Calculated properties

Within r²SCAN+D4, trigonal Th₂PtN₂ [P3̄m1, trigonal] is found to have a K_0 of 131 GPa.
4H-SiC with an amorphous Zn₀.₆B₀.₄O₁.₂ overlayer was studied in dielectric-dependent PBE0 (remark: a learned potential made the glass), where its theoretical gate dielectric bandgap equals 5.81 eV.
Within r2SCAN, tetragonal AuPd₂Sc₅ [I4/mcm, tetragonal] is found to have a Sc 3d electron count per atom (filled states) of 1.8, an occupied Sc 3d band center relative to the Fermi level of -1.78 eV, a Pd 4d electron count per atom (filled states) of 9.3, an occupied Pd 4d band center relative to the Fermi level of -3.97 eV, an Au 5d electron count per atom (filled states) of 9.6 and an occupied Au 5d band center relative to the Fermi level of -5.15 eV.
Ba2Ag5CmS6 [C2/m] was studied in r2SCAN, where its magnitude of the Cm spin magnetic moment with spin-orbit coupling equals 6.52 μ_B.
Within r2SCAN, orthorhombic In₄Pt₂LaSr [Amm2, orthorhombic] is found to have a K_0 of 72 GPa.
Within Boltzmann equation in PET-MAD, on a structure that the potential relaxed and DFT didn't, hexagonal Mo₃MgCaO₈ [P6₃mc, hexagonal] (temperature: 300) is found to have an average lattice thermal conductivity at room temperature from the Boltzmann transport equation with a machine-learned potential of 6.13 W/mK, a lattice contribution to the thermal conductivity at room temperature, maximum over all directions (Boltzmann transport, machine-learnt potential) of 7.43 W/mK, a κ_L along the lowest-κ direction at room temperature (MLIP, BTE) of 3.53 W/mK, a ratio of maximum to minimum directional lattice thermal conductivity at room temperature from the Boltzmann transport equation with a machine learning interatomic potential of 2.11, an isotropic average of κ_l at room temperature in the absence of isotopic disorder (MLFF-based Boltzmann transport calculation) of 6.28 W/mK and a mean frequency-normalised phonon linewidth at room temperature from MLIP-based Boltzmann transport of 1.80 %.
I_{Cl} in rhombohedral TiInTl₂Cl₆ [R3̄, rhombohedral] (on 1 of 18 sublattice sites) was studied in BEEF-vdW, where its total spin magnetic moment of the cell equals 3 μ_B and its maximum spin magnetic moment on a single atom equals 0.883 μ_B.
ZnSc5S8 [F-43m] was studied in r2SCAN, where its V/N equals 21.3 Å3/atom.
Within r²SCAN + SOC, electrons in rhombohedral Ga₄HgAs₄S [R3m, rhombohedral] (remark: The undoped crystal's own electrons and holes change the coefficient by 10 μV/K or more up to 10¹⁸ per cm³ at 900 K, and the second set's often at heavier doping and lower temperature too. Those values hang on the gap, and on giving electrons and holes the same relaxation time. r2SCAN usually makes a gap too narrow. HSE06 gives these bands a gap of 1.01 eV) is found to have a highest power factor normalised by the relaxation time at 900 K with a Seebeck coefficient of magnitude no less than 100 microvolts per K of 4.6 ×10¹⁰ W/(m K² s).
Within r2SCAN, tetragonal GaBe₂CuTe₄ [I4̄2m, tetragonal] is found to have a dE_g/dT at room temperature of -0.22 meV/K, a zero-point motion correction to the bandgap of -39 meV, a band-gap renormalisation ΔE_g at room temperature of -85 meV, an E_g(300 K) − E_g(0 K) of -46 meV and an average electronic dielectric constant of 8.70.
Within r2SCAN, tetragonal Co₂MnHf₃ [P4/mmm, tetragonal] is found to have an elastic shear modulus of 78.9 GPa, a Young's modulus of 203 GPa, a transverse contraction ratio of 0.29, a D_calc of 12.5 g/cm³, a bulk modulus of elasticity of 158 GPa and a universal elastic anisotropy index of 0.19.
trigonal Tl₆Zr₅C₄ [P3̄m1, trigonal] was studied in r2SCAN, where its D_calc equals 9.71 g/cm³, its decomposition energy (negative if stable) equals 42 meV atom⁻¹, its energy of cohesion equals 5.33 eV/atom and its DOS at the Fermi level equals 0.32 per eV per atom.
Within r2SCAN, hexagonal ZnKSeF [P6₃mc, hexagonal] is found to have an E_above_hull of 1 meV atom⁻¹, an energy of cohesion of 3.32 eV/atom and a D_calc of 3.78 g/cm³.
Within r2SCAN, KLiCrO4 [I-4] is found to have a theoretical min. direct gap of 3.200 eV.
monoclinic Zr₁₅Mg₃₁Pb₂O₆₄ [Pm, monoclinic] was studied in HSE06, where its bandgap calculated with spin–orbit coupling (SOC) equals 2.80 eV.
Within r2SCAN, monoclinic Zn₄CuBa [C2/m, monoclinic] is found to have a 11 component of the elastic stiffness tensor in Voigt notation of 80.3 GPa, a 12 component of the elastic stiffness tensor in Voigt notation of 33.6 GPa, a 13 component of the elastic stiffness tensor in Voigt notation of 37.1 GPa, a 22 component of the elastic stiffness tensor in Voigt notation of 53.7 GPa, a 23 component of the elastic stiffness tensor in Voigt notation of 38.1 GPa and a 33 component of the elastic stiffness tensor in Voigt notation of 94.0 GPa.
Within r2SCAN, rhombohedral Pd₃Mg₂Sb₂ [R3m, rhombohedral] is found to have an avg. Bader charge (Mg) of 1.62 e, an avg. Bader charge (Pd) of -0.94 e and an avg. Bader charge (Sb) of -0.21 e.
The (130) surface plane of orthorhombic SnCu₃ [Cmcm, orthorhombic] (outermost layer half a plane of Sn, subsurface 2 Cu, Cu, Cu and 2 Cu) was studied in r2SCAN, where its tensile surface stress τ averaged over in-plane directions equals 0.4 N/m.
NdZnAsO [P4/nmm] was studied in r²SCAN + SOC (remark: The undoped crystal's own electrons and holes change the coefficient by 10 μV/K or more up to 10¹⁸ per cm³ at 900 K, and the second set's often at heavier doping and lower temperature too. Those values hang on the gap, and on giving electrons and holes the same relaxation time. r2SCAN usually makes a gap too narrow. In the DFT code and without spin-orbit coupling, HSE06 gives these bands a gap of 1.61 eV), where its undoped Seebeck coefficient at 600 K in the density-of-states scattering model equals -794 μV K⁻¹ and its undoped Seebeck coefficient at 900 K in the density-of-states scattering model equals -546 μV K⁻¹.
hexagonal Tl₃Lu₅ [P6₃/mcm, hexagonal] was studied in r2SCAN, where its main component V_zz of the EFG tensor at Tl equals 38.7 ×10²¹ V/m² and its EFG asymmetry parameter η at the Tl site equals 0.24.
tetragonal CdK₂GeS₄ [I4̄, tetragonal] was studied in r2SCAN, where its lowest zone-center optical phonon frequency (negative if imaginary) equals 59.92 1/cm, its average electronic part of the relative permittivity equals 4.186, its long-wavelength index of refraction (isotropic average) equals 2.046 and its extraordinary minus ordinary refractive index equals -0.096.
Within r²SCAN+rVV10, neutral V_{Se} in beta-GaSe (Se-rich) is found to have an E_form of 3.19 eV.
orthorhombic Y₄C₂Te [Cmcm, orthorhombic] was studied in r2SCAN (remark: metallic, and in good metals electrons carry most of the heat), where its B/G equals 1.56, its speed of sound (longitudinal) equals 5.46 km/s, its transverse acoustic velocity equals 3.21 km/s, its mean sound velocity v_m equals 3.55 km/s, its characteristic Debye temperature Θ equals 380 K and its κ_min equals 0.85 W/mK.
LaTc2Si2B [P4/mmm] was studied in r2SCAN, where its average atomic basin volume of lanthanum from Bader analysis equals 20.2 Å³, its average atomic basin volume of technetium from Bader analysis equals 16.5 Å³, its average atomic basin volume of silicon from Bader analysis equals 17.2 Å³ and its average atomic basin volume of boron from Bader analysis equals 9.2 Å³.